DFT results

Calculations on Mg6ScZn6 in #71 with r²SCAN yield a mean net atomic charge of Sc from Bader analysis of 1.25 e, a mean net atomic charge of Mg from Bader analysis of 1.38 e and a mean net atomic charge of Zn from Bader analysis of -1.50 e.
Calculations on Ba5Ga4 in #12 with r²SCAN yield a mean Bader basin volume V_Bader of Ba of 33.6 Å^3 and a mean Bader basin volume V_Bader of Ga of 37.2 Å^3.